compound & symmetry & functional & result \\
\hline
AgBi2SbTe4 & I4/mmm & DFT (r2SCAN) & unit cell volume (16 atoms) 501.2 Å³; volume per atom 31.33 Å³ \\
KGeP & P63mc & DFT (PBEsol) & unit cell volume (Z = 2) 147.8 Å³ \\
Rb3AgSi4 & Pmmn & DFT (r2SCAN) & unit cell volume 516.0 Å³; number of formula units Z 2 \\
SrLi4P2 & R-3m & HISS & unit-cell volume (hexagonal axes, Z = 3) 369.8 Å³ \\
orthorhombic perovskite strontium plumbate & - & DFT (r2SCAN) & volume of the unit cell (Z = 4) 295.2 Å³ \\
Ti2NbMo5 & C2/m & hybrid DFT (HSE06) & unit cell volume (Z = 2) 251.7 Å³ \\
TaNi3 & P6_3/mmc & SevenNet-0 (machine-learned potential) & unit-cell volume 98.01 Å³; number of atoms in the cell 8 \\
Pt3Ag5 & Cmmm & DFT (r2SCAN) & unit cell volume 262.2 Å³; number of atoms in the cell 16; volume per atom 16.39 Å³ \\
AgAu2InSn2 & P-4m2 & TM & volume of the unit cell 135.9 Å³; number of atoms in the cell 6 \\
YRu2P2 & P4/nmm & PET-OMat-S (machine-learned potential) & conventional cell volume (10 atoms) 160.2 Å³ \\
CrP (chromium phosphide) & Cmcm & SevenNet-l3i5 (machine-learned potential) & conventional cell volume 96.32 Å³; number of atoms in the cell 8 \\
HgCu3O2 & P2 & DFT (r2SCAN) & unit cell volume 178.5 Å³; number of formula units Z 2; volume per atom 14.88 Å³ \\
SrCaTi2O6 & Imm2 & DFT (PBEsol) & conventional cell volume (20 atoms) 228.7 Å³; volume per atom 11.43 Å³ \\
Cs3Pb2Cl9 & P-3m1 & r²SCAN+rVV10 & volume of the unit cell 446.2 Å³; number of atoms in the cell 14 \\
Ba3ZrPb2O9 & P-3m1 & DFT (PBEsol) & cell volume V 230.4 Å³; number of atoms in the cell 15; volume per atom 15.36 Å³ \\
RaBe2Cl6 & P-1 & r²SCAN+rVV10 & unit cell volume (Z = 1) 206.8 Å³; volume per atom 22.98 Å³ \\
LaBiNb2O8 & C2 & DFT (PBEsol) & cell volume (Z = 2) 318.7 Å³; volume per atom 13.28 Å³ \\
NaCaP & P-62m & DFT (PBE) & unit cell volume 206.3 Å³; number of atoms in the cell 9; volume per atom 22.92 Å³ \\
NiAg6 & I4/mmm & hybrid DFT (HSE06) & cell volume (Z = 2) 232.6 Å³ \\
TlIn5GaO9F3 & P1 & r²SCAN+rVV10 & unit cell volume (19 atoms) 235.0 Å³ \\
Aurivillius-phase calcium bismuth tantalate & Cmc2_1 & HSEsol & unit cell volume (Z = 4) 731.4 Å³ \\
TiGa3N4 & Pm-3m & SevenNet-l3i5 (machine-learned potential) & cell volume V (8 atoms) 78.82 Å³; volume per atom 9.852 Å³ \\
Ca3AlO4F & I4/mcm & DFT (r2SCAN) & conventional cell volume (36 atoms) 435.1 Å³; volume per atom 12.09 Å³ \\
V8Al4C3N & P-3m1 & DFT (r2SCAN) & cell volume V (16 atoms) 187.8 Å³ \\
Cd2Sc2InGaO8 & C2/m & PET-OMat-S (machine-learned potential) & unit cell volume (28 atoms) 373.4 Å³ \\
HfZrPd12In2 & I4/mmm & PET-OMat-S (machine-learned potential) & unit-cell volume (32 atoms) 523.1 Å³ \\
Sr2CuO2Cl & R-3m & DFT (PBEsol) & volume of the conventional unit cell (hexagonal axes, Z = 3) 373.0 Å³ \\
MoO2 (molybdenum dioxide) & Pm & DFT (PBEsol) & unit-cell volume (Z = 6) 262.4 Å³; volume per atom 14.58 Å³ \\
Be(BF4)2 (beryllium tetrafluoroborate) & P-4 & DFT (r2SCAN) & cell volume V (11 atoms) 130.2 Å³; volume per atom 11.84 Å³ \\
AgGaS2 & Cc & DFT (r2SCAN) & unit-cell volume 344.0 Å³; number of formula units Z 4 \\
ScCo5 & P6/mmm & DFT (PBE) & unit cell volume 78.06 Å³; number of atoms in the cell 6 \\
ScTlS2 & R-3m & hybrid DFT (HSE06) & unit-cell volume (hexagonal axes, 12 atoms) 279.9 Å³ \\